{"formula": "melt-quenched amorphous HfO2-Al2O3 (29.9 mol% Al2O3, balance HfO2)", "xc": "r2SCAN+rVV10", "remark": "a learned potential made the glass; this method failed its lab check; its conductivities tend to be low", "Allen-Feldman thermal conductivity at 100 K [W/(m K)]": 0.367, "Allen-Feldman thermal conductivity at 150 K [W/(m K)]": 0.534, "Allen-Feldman thermal conductivity at 200 K [W/(m K)]": 0.668, "Allen-Feldman thermal conductivity at 250 K [W/(m K)]": 0.769, "Allen-Feldman thermal conductivity at 400 K [W/(m K)]": 0.944, "Allen-Feldman thermal conductivity at 500 K [W/(m K)]": 1.00}